At the r²SCAN+U level, monoclinic LaCr₄Am₃O₁₂ (Pm, no. 6) shows a nearest neighbours (Cr–O) of 1.97 Å, a nearest neighbours (Am–O) of 2.36 Å and a nearest neighbours (La–O) of 2.40 Å.

According to r²SCAN+rVV10 with HSE06 band edges, cubic In₂O₃(100) with a cubic TiC(100) overlayer (remark: this method failed a lab check: a barrier's change between two metals on one substrate) has an electron barrier of -0.0837 eV and a hole barrier of 2.69 eV.

At the r²SCAN level, tetragonal ScGeNbO₆ (P4₂nm, no. 102) shows an electron density of states mass of 1.7 m_e, an effective density of conduction states at 300 K of 5.7e+19 per cm³, a distance to the next conduction band of 0.81 eV, a hole mass of 1.9 m_e, a hole density of states mass of 1.9 m_e and an effective density of valence states at 300 K of 6.7e+19 per cm³.

According to r²SCAN+rVV10, Pbcn Mo2C(101) on Pnma PtSi(100) has a work of separation of 4.00 J/m², a shortest distance across of 1.99 Å and a contact potential of -1.05 eV.